Calculated properties

## Ba2AgIn2O6 (C2/m, no. 12)
DFT (PBEsol) results
unit cell volume (Z = 2): 433.9 Å³
volume per atom: 19.72 Å³

## La2BiFeO6 (P-6m2, no. 187)
DFT (PBE) results
unit cell volume (10 atoms): 163.0 Å³

## behierite (BTaO4)
DFT (PBEsol) results
unit cell volume (Z = 4): 212.5 Å³

## Pt3Te2 (R32)
r2SCAN meta-GGA results
unit-cell volume (hexagonal axes): 319.1 Å³
number of formula units Z: 3

## wurtzite CdS (P63mc)
DFT (PBE) results
conventional cell volume: 104.4 Å³
number of atoms in the cell: 4

## Cs2Se3 (Cmc21)
DFT-LDA results
volume of the conventional unit cell (20 atoms): 664.4 Å³

## MnPd4 (I4/m, no. 87)
DFT (PBEsol) results
remark: not the ground state
volume of the conventional unit cell: 144.5 Å³
number of atoms in the cell: 10

## Ba3Sr3Pb2SbGe3 (C2)
r²SCAN+SOC results
volume of the unit cell (24 atoms): 834.9 Å³

## MgZr3N (Pm-3m)
SCAN results
volume of the unit cell (5 atoms): 91.75 Å³

## HoIn7Sb24S48 (Cm, no. 8)
HSE06+D3 results
volume of the conventional unit cell: 3920 Å³
number of atoms in the cell: 160

## fluorite-type lanthanum dihydride (Fm-3m, no. 225)
MACE-MPA-0 (machine-learned potential) results
volume of the unit cell (Z = 4): 177.4 Å³

## Hf5Pt3B (P63/mcm, no. 193)
r²SCAN+rVV10 results
unit cell volume: 311.8 Å³
number of formula units Z: 2
volume per atom: 17.32 Å³

## Cu2NiO4 (Imma)
DFT (PBE) results
conventional cell volume (28 atoms): 284.7 Å³

## Sr3MgRu2O9 (P-3m1, no. 164)
r2SCAN meta-GGA results
unit cell volume: 182.6 Å³
number of formula units Z: 1
volume per atom: 12.17 Å³

## platinum silicide (PtSi) (P213, no. 198)
r2SCAN meta-GGA results
volume of the unit cell (Z = 4): 120.1 Å³

## zircon-type europium arsenate
DFT (PBE) results
volume of the unit cell: 343.7 Å³
number of atoms in the cell: 24

## LaCu3 (P21/m, no. 11)
r²SCAN+rVV10 results
cell volume: 553.0 Å³
number of atoms in the cell: 32
volume per atom: 17.28 Å³

## HfIrPtAu (Pmmm)
DFT-LDA results
unit cell volume (4 atoms): 62.99 Å³

## WAlO4 (Cmmm, no. 65)
vdW-DF3-opt2 results
cell volume: 120.8 Å³
number of formula units Z: 2
volume per atom: 10.07 Å³

## Ba2BiPbS6 (C2/m, no. 12)
revPBE results
unit cell volume: 591.1 Å³
number of atoms in the cell: 20

## RhPt5 (C2/m, no. 12)
optB88-vdW results
unit-cell volume: 186.4 Å³
number of formula units Z: 2

## Pd6CuAg3Sb2 (Cm, no. 8)
DFT (PBEsol) results
unit cell volume: 379.3 Å³
number of formula units Z: 2

## Al3FeCo2Ni2 (I4mm, no. 107)
EAM (force field) results
conventional cell volume (16 atoms): 203.0 Å³

## Co3Si (Cmcm)
DFT (PBEsol) results
volume of the unit cell: 165.3 Å³
number of atoms in the cell: 16
volume per atom: 10.33 Å³

## Zr3TiAs4 (P3m1, no. 156)
MACE-MPA-0 (machine-learned potential) results
unit cell volume: 158.0 Å³
number of formula units Z: 1

## Li2PtGa (F-43m)
optB88-vdW results
unit cell volume: 226.7 Å³
number of formula units Z: 4

## Eu2O2Se (P-3m1, no. 164)
MACE-MPA-0 (machine-learned potential) results
volume of the unit cell: 96.34 Å³
number of atoms in the cell: 5

## rhombohedral iron(III) fluoride
CHGNet 0.3.0 (machine-learned potential) results
remark: not the ground state
unit cell volume (hexagonal axes, 24 atoms): 324.7 Å³

## Ca5Cd3O8 (R-3m, no. 166)
r²SCAN+rVV10 results
volume of the unit cell (hexagonal axes, 48 atoms): 637.9 Å³

## SnGe7 (I-42m)
PET-OMat-S (machine-learned potential) results
volume of the unit cell (16 atoms): 407.0 Å³

## Ni16O15(OH)2 (P-1)
r²SCAN+U+rVV10 results
unit cell volume: 309.4 Å³
number of formula units Z: 1

## Si3Ge (Cc)
DFT (PBE) results
unit-cell volume: 306.9 Å³
number of atoms in the cell: 16